Computed values

r2SCAN predicts that In5GaP6 (space group P-4m2) (remark: without LO-TO splitting) has a top zone-centre optical mode of 347 cm^-1. r2SCAN predicts that Cu1 Gd1 Ge2 Mn1 (space group I-4m2, #119) (remark: without LO-TO splitting) has a top zone-centre optical mode of 259 cm^-1. r²SCAN+rVV10 gives Mn2 S6 Sn1 (space group C2/m, #12) (remark: without LO-TO splitting) a top zone-centre optical mode of 373 cm^-1. PET-OMat-S (machine-learned potential) predicts that Hf1 Ni1 Ru1 Zn1 (space group Pmmm, #47) (remark: without LO-TO splitting) has a top zone-centre optical mode of 235 cm^-1. PET-MAD-S 1.6 (machine-learned potential) gives Pb1 S2 Zn1 (space group P3m1, #156) (remark: without LO-TO splitting) a top zone-centre optical mode of 299 cm^-1. SG4 gives Cl6 Cs1 Rb2 Tl1 (space group R3, #146) (remark: without LO-TO splitting) a top zone-centre optical mode of 239 cm^-1. PBEsol gives Cd4 Hg1 S4 Te1 (space group Imm2, #44) ((001)-plane biaxial strain: -2%) (remark: without LO-TO splitting) a top zone-centre optical mode of 281 cm^-1. PBEsol gives CoNi2Zn (space group P4mm) (remark: without LO-TO splitting) a top zone-centre optical mode of 294 cm^-1. SevenNet-0 (machine-learned potential) predicts that Al2 Ca1 Ge1 Pd1 (space group I4mm, #107) (remark: without LO-TO splitting) has a top zone-centre optical mode of 281 cm^-1. HSE06 predicts that O6 Ra2 Ta1 Tl1 (space group Fm-3m, #225) (remark: without LO-TO splitting) has a top zone-centre optical mode of 791 cm^-1. CHGNet 0.3.0 (machine-learned potential) gives B20 PtAl (space group P213, #198) ((111)-plane biaxial strain: -0.8%) (remark: without LO-TO splitting) a top zone-centre optical mode of 279 cm^-1. r²SCAN+rVV10 predicts that Nd1 Rb1 S2 (space group R-3m, #166) (remark: without LO-TO splitting) has a top zone-centre optical mode of 263 cm^-1. PET-MAD-S 1.6 (machine-learned potential) predicts that Ag1 Cu4 Sn1 (space group C2/m, #12) (remark: doubtful: it relaxed to a cell whose proportions differ from the given one's by over 8%; without LO-TO splitting) has a top zone-centre optical mode of 203 cm^-1. MACE-MPA-0 (machine-learned potential) gives Ag1 Mo1 Pt2 (space group P4/mmm, #123) (remark: without LO-TO splitting) a top zone-centre optical mode of 167 cm^-1. r2SCAN predicts that Al1 Cl4 Cu1 (space group I-4, #82) (remark: without LO-TO splitting) has a top zone-centre optical mode of 478 cm^-1. r²SCAN+U gives Cr1 O6 Pt1 Sb1 (space group P42nm, #102) (remark: without LO-TO splitting) a top zone-centre optical mode of 790 cm^-1. HSE06 gives AlB2-type CrB2 ((11-20)-plane biaxial strain: +1.5%) (remark: without LO-TO splitting) a top zone-centre optical mode of 927 cm^-1. r²SCAN+U gives Cu1 F4 Ni1 (space group Cmmm, #65) (remark: has imaginary modes; without LO-TO splitting) a top zone-centre optical mode of 541 cm^-1. HSE06 gives Ni1 Te1 Tl1 (space group C2/m, #12) (remark: without LO-TO splitting) a top zone-centre optical mode of 246 cm^-1. PET-MAD-S 1.6 (machine-learned potential) predicts that C4 Nb1 Si1 Ta2 (space group P3m1, #156) (remark: without LO-TO splitting) has a top zone-centre optical mode of 789 cm^-1. r²SCAN+U predicts that In2 Mn1 O8 Te1 (space group Cmmm, #65) (remark: without LO-TO splitting) has a top zone-centre optical mode of 770 cm^-1. PET-MAD-S 1.6 (machine-learned potential) predicts that BaYSb (space group I4/mmm) (remark: without LO-TO splitting) has a top zone-centre optical mode of 161 cm^-1. r2SCAN predicts that N1 Nb2 Ta1 (space group C2/m, #12) (remark: without LO-TO splitting) has a top zone-centre optical mode of 685 cm^-1. r2SCAN gives Bi2O3 (space group P-421c) (remark: without LO-TO splitting) a top zone-centre optical mode of 634 cm^-1.